Computed values

C2H7N (space group P21/c) | r2SCAN+rVV10 | field gradient Vzz (N) -8.83 ×10²¹ V/m² | field gradient's asymmetry (N) 0.29 | quadrupole coupling size (N) 4.36 MHz | highest NQR line (N) 3.59 MHz
tetragonal zirconium niobium silicide (ZrNb₂Si₂) (space group P4/mbm) | r²SCAN | field gradient Vzz (Zr) -4.17 ×10²¹ V/m² | field gradient's asymmetry (Zr) 0.00 | quadrupole coupling size (Zr) 17.8 MHz | highest NQR line (Zr) 5.33 MHz | field gradient Vzz (Nb) 1.82 ×10²¹ V/m² | field gradient's asymmetry (Nb) 0.59
cubic yttrium rhodium arsenide (Y₄Rh₇As₆) (space group Im-3m) | r²SCAN | field gradient Vzz (Y) 12.1 ×10²¹ V/m² | field gradient's asymmetry (Y) 0.00 | field gradient Vzz (As) 5.69 ×10²¹ V/m² | field gradient's asymmetry (As) 0.00 | quadrupole coupling size (As) 42.8 MHz | highest NQR line (As) 21.4 MHz
orthorhombic intermetallic YPd₂In₃ (space group Immm) | r²SCAN | field gradient Vzz (Y) 7.41 ×10²¹ V/m² | field gradient's asymmetry (Y) 0.13